First-principles data

tetragonal Ta2NbMo2C5 (tantalum niobium molybdenum carbide) (space group I4/mmm, #139) was studied in PBE, where its unit cell volume equals 218.5 Å³ and its number of formula units Z equals 2.

Within PET-OMat-S (machine-learned potential), orthorhombic Ba3SiBr2 (space group Immm, #71) is found to have a unit-cell volume (12 atoms) of 483.3 Å³ and a volume per atom of 40.27 Å³.

rhombohedral Ti3NbCN3 (space group R3m, #160) was studied in GFN1-xTB (tight binding), where its cell volume (hexagonal axes) equals 212.3 Å³ and its number of atoms in the cell equals 24.

orthorhombic InHf2O4N (space group Cmcm, #63) was studied in r2SCAN, where its conventional cell volume (Z = 4) equals 452.2 Å³.